Computed values

formula  symmetry  functional  V/N [A^3/atom]
BeHfSe$_3$  Cmc2$_1$  rev-vdW-DF2  23